Calculated properties

compound	symmetry	case	theory	remark	result	observed
hexagonal Ba2AgAuAs2	P-6m2, #187	-	HSE06	-	calculated E_g (with SOC) 0.00 eV	-
NaMo6Cl13	P-1	-	r2SCAN+U+rVV10	-	n-type DOS effective mass 19 m0; CB effective density of states at 300 K 2.1e+21 per cm³; energy difference between the first and second conduction bands 0.08 eV; effective mass (holes) 17 m0; hole DOS mass m_dh 13 m0; 300 K effective density of valence-band states N_V 1.1e+21 per cm³	-
Mg2ZrPbO6	R3	+1% biaxial strain in the (0001) plane	MACE-MPA-0+D3(BJ) (machine-learned potential)	-	cell volume per atom 12.2 Å^3/atom	-
monoclinic Sr3Si2As4	C2/c, #15	holes	HSE06 + spin-orbit coupling	-	peak relaxation-time-normalized power factor at 300 K 12 ×10¹⁰ W/(m K² s); peak relaxation-time-normalized power factor at 600 K 22 ×10¹⁰ W/(m K² s); peak relaxation-time-normalized power factor at 900 K 27 ×10¹⁰ W/(m K² s)	-
orthorhombic Ba3GaBi3	Cmce, #64	-	r2SCAN+rVV10	-	n-type DOS effective mass 0.42 m0; CB effective density of states at 300 K 6.9e+18 per cm³; energy difference between the first and second conduction bands 0.28 eV; effective mass (holes) 0.41 m0; hole DOS mass m_dh 0.51 m0; 300 K effective density of valence-band states N_V 9.1e+18 per cm³	-
YAl2	P63/mmc	-	r2SCAN	-	enthalpy of formation -0.57 eV/atom	YAl2 (Fd-3m): formation enthalpy -151 kJ/mol (298 K)
tetragonal MgPd5P	P4/mmm, #123	-	r2SCAN	-	frequency of the highest phonon mode 335 1/cm; average phonon wavenumber 175 1/cm; Debye temp. (from avg. phonon frequency) 335 K; largest phonon DOS gap 23 1/cm; phonon zero-point energy E_ZP 32.5 meV per atom; gravimetric heat capacity at constant volume (298 K) 0.278 J/(g K)	-
CaY3Mn4O12	Pm	-	r2SCAN+U	-	normalized volume derivative of the magnetic moment, (V/M)(dM/dV) 0.25; B 180 GPa	-
Zn2SnO4(001) (Imma) [spinel (100)] covered by Ta3B2(100) (P4/mbm)	-	-	r2SCAN+rVV10 with HSE06 band edges	this method failed a lab check: a barrier's change between two metals on one substrate	n-SBH -0.171 eV; p-SBH 2.99 eV	-
Dion–Jacobson RbNdTa2O7	P4/mmm, #123	-	r2SCAN	4f levels left out	distance to the convex hull 42 meV per atom; mass per unit volume 7.00 g/cm^3; spin-orbit-corrected formation energy per atom -3.147 eV/atom	-
monoclinic Na2CeAcSe4	P2/m, #10	-	r2SCAN+rVV10	-	average electron effective mass 18.00 m0	-
BaBi3Fe3TiO12	R3	-	r2SCAN+U	-	stiffness coefficient c15 -1.8 GPa	-
monoclinic Hf4NS5	C2/m, #12	-	r2SCAN	-	worst-axis ρ_0λ 133 ×10⁻¹⁶ Ω m²	-
monoclinic NaRaBO3	C2/m, #12	-	HSE06	-	calculated E_g^dir 5.24 eV; calculated E_g (with SOC) 5.23 eV; calculated direct band gap with SOC 5.25 eV	-
triclinic BaLaBiNiO6	P1, #1	-	r2SCAN+U	-	stiffness coefficient c11 191 GPa; stiffness coefficient c12 83.7 GPa; stiffness coefficient c13 103 GPa; stiffness coefficient c22 190 GPa; stiffness coefficient c23 103 GPa; stiffness coefficient c33 220 GPa	-
monoclinic C12H14O4Zn	Cc, #9	-	HSE06	-	calculated band gap E_g 6.37 eV	-
tetragonal Y5ZrAg4	P4/mmm, #123	-	r2SCAN	-	unscreened plasma frequency 3.15 eV; root mean square (RMS) electron velocity on the Fermi surface 3.69 ×10⁵ m/s; figure of merit ρ_0λ 20.0 ×10⁻¹⁶ Ω m²; plasma frequency along the direction where it is lowest 2.22 eV; maximum plasma frequency 3.53 eV; ρ × λ (best axis) 16.5 ×10⁻¹⁶ Ω m²	-
rhombohedral Na3In3RuO8	R-3m, #166	-	r2SCAN	-	valence-band hole effective mass within the ab plane 3.2 m0; hole effective mass along the c axis 12 m0	-
orthorhombic Hg2BeTe3	Cmc2_1, #36	electrons	r2SCAN + spin-orbit coupling	The undoped crystal's own electrons and holes change the coefficient by 10 μV/K or more up to 10¹⁸ per cm³ at 900 K, and the second set's often at heavier doping and lower temperature too. Those values hang on the gap, and on giving electrons and holes the same relaxation time. r2SCAN usually makes a gap too narrow. HSE06 gives these bands a gap of 0.93 eV	peak relaxation-time-normalized power factor at 300 K 3.2 ×10¹⁰ W/(m K² s); peak relaxation-time-normalized power factor at 600 K 17 ×10¹⁰ W/(m K² s); peak relaxation-time-normalized power factor at 900 K 37 ×10¹⁰ W/(m K² s)	-
monoclinic YAg2GeSe4	Cm, #8	-	r2SCAN	-	4d orbital population per Ag atom (occupied states) 9.8; centroid of the occupied Ag 4d PDOS (E_F = 0) -3.68 eV; 4d orbital population per Y atom (occupied states) 1.8; 4s orbital population per Ge atom (occupied states) 1.8; centroid of the occupied Ge 4s PDOS (E_F = 0) -7.12 eV; 4p orbital population per Ge atom (occupied states) 2.0	-
tetragonal ordered AlAs0.5P0.5	I-42d, #122	-	r2SCAN + spin-orbit coupling	-	intrinsic thermopower at 900 K -335 μV/K	-
hexagonal InGaS3	P6_1, #169	-	r2SCAN	-	enthalpy of formation -0.80 eV/atom	-
CuNi2Co3S8	R3m	-	r2SCAN	-	mean Bader atomic volume of copper 12.8 Å^3; mean Bader atomic volume of nickel 10.9 Å^3; mean Bader atomic volume of cobalt 9.0 Å^3; mean Bader atomic volume of sulfur 18.1 Å^3	-
orthorhombic Be2PN3	Cmc2_1, #36	-	r2SCAN	-	average Be Bader charge 1.73 e; average P Bader charge 3.58 e; average N Bader charge -2.34 e	-